Calculated properties

We ran GFN1-xTB (tight binding) on beryllium selenide (BeSe) (space group P-3m1) and found that its cell volume V is 76.83 Å³ and its number of atoms in the cell is 4. We ran r2SCAN on Co2 Cu12 Te13 (space group P1) and found that its unit cell volume is 660.4 Å³ and its number of atoms in the cell is 27. We ran r2SCAN on MnCoGa (space group I4mm) and found that its unit cell volume (Z = 2) is 76.80 Å³. When SrSm2BeO5 (space group P2221) is calculated with HSE06, the volume of the unit cell is 885.6 Å³ and the number of formula units Z is 8. When lithium hexafluorogermanate (Li2GeF6) (space group P-31m) is calculated with r2SCAN, the volume of the conventional unit cell (9 atoms) is 86.58 Å³. When I1 Na1 O6 Ra2 (space group Fm-3m) is calculated with TM, the volume of the unit cell (40 atoms) is 605.2 Å³. We ran r2SCAN on Ba1 O4 Sr1 Zr1 (space group I4mm) and found that its unit cell volume is 226.9 Å³, its number of formula units Z is 2 and its volume per atom is 16.21 Å³. When Mn5 Si16 V3 (space group P21/m) is calculated with r2SCAN, the unit cell volume (48 atoms) is 563.5 Å³ and the volume per atom is 11.74 Å³. When Si2 Ta1 Zr1 (space group Pmmm) is calculated with PBEsol, the unit cell volume (4 atoms) is 65.74 Å³. We ran PBEsol on Ag3 Ga1 (space group P-6m2) and found that its volume of the unit cell is 65.98 Å³ and its number of formula units Z is 1. When ordered Ta0.5Nb0.5S2 (space group P-6m2) is calculated with LDA, the unit cell volume (6 atoms) is 106.5 Å³. When α-lanthanum metaborate is calculated with r²SCAN+rVV10, the volume of the conventional unit cell is 417.6 Å³ and the number of atoms in the cell is 40. When Sr3Lu2O5Cl2 (space group I4/mmm) is calculated with r2SCAN, the unit-cell volume (Z = 2) is 433.9 Å³ and the volume per atom is 18.08 Å³. When Cd1 Cu2 S2 Sn1 Te2 (space group Fmm2) is calculated with vdW-DF2, the unit cell volume (Z = 4) is 924.3 Å³. We ran r2SCAN on ordered Ga2GeTe0.5Se0.5 (space group I-4) and found that its cell volume V is 402.1 Å³, its number of atoms in the cell is 16 and its volume per atom is 25.13 Å³. When Ge1 O8 Si1 Sn2 (space group Imm2) is calculated with r2SCAN, the unit-cell volume is 247.7 Å³ and the number of formula units Z is 2.